Crystal, Space group, System, Method, Remark, Result
MgTe, P4/m, -, r2SCAN+rVV10, -, closest Mg–Te contact distance 2.76 angstrom
Ga3AlC2O2, Fmm2, -, HISS, -, longitudinal sound velocity vl (polycrystalline) 7.632 km/s; transverse elastic wave velocity in the polycrystal 4.414 km/s; Debye temperature from elastic constants 643.1 K
AuCaSrSb, F-43m, -, MACE-MPA-0 (machine-learned potential), -, lowest zone-center optical phonon frequency (negative if imaginary) 56.74 cm⁻¹
Cs2H2SiP4O14 (100) surface, P-1, "outermost layer HO2, subsurface O, CsO3, Cs, 2 P, P, P and 4 O, from the bulk band edges", HSE, -, E_vac − E_VBM 8.19 eV
Y2TmTl3S6, C2/m, -, r2SCAN+rVV10, -, density of states effective mass for electrons 2.0 m0; NC (300 K) 7.1e+19 per cm³; spacing of the two lowest CBs 0.19 eV; hole mass 0.36 m0; mdh* 0.41 m0; effective DOS Nv (T = 300 K) 6.6e+18 per cm³
CoRu5Nb2Ta2, P-1, -, BEEF-vdW, doubtful: it includes the strain energy of another functional's geometry, E_f -0.26 eV/atom
Cr2MnNa3S6, C2/m, -, r²SCAN, -, energy above hull (E_hull) 18 meV per atom; atomisation energy per atom 3.81 eV/atom; mass per unit volume 3.22 g cm⁻³
GeSb2Se4, -, "freestanding sheet, two layers, parallel, Se over Ge", MS2, "doubtful: the k-mesh, or the interpolation on it, may be too coarse", work function 5.59 eV
Al5Gd3O12 garnet, -, "Al 2p photoelectron line, reference: aluminium, in space group 225", r²SCAN, -, binding energy EB (E_VBM = 0) 71.38 eV; core-level ΔEb -1.32 eV; ΔBE (initial-state contribution) -3.63 eV; final-state relaxation component of ΔBE 2.31 eV
Se2S, C2, -, r2SCAN+rVV10 and r2SCAN, -, peak electromechanical coupling k² of the shear thickness mode 45.2 %; largest effective transverse piezoelectric coefficient of a clamped film 0.64 C m⁻²; maximum energy harvesting figure of merit 5.0 GPa
Rb2SiF6, Fm-3m, -, r²SCAN, -, vibrational free energy at 50 K 56 meV per atom; vibrational free energy at 100 K 52 meV per atom; vibrational free energy at 200 K 36 meV per atom; vibrational free energy at 298 K 12 meV per atom; vibrational free energy at 600 K -100 meV per atom; vibrational free energy at 1000 K -305 meV per atom
Fe3Pt2Ni, C2/m, -, EAM (force field), -, V/N 12.0 Å^3/atom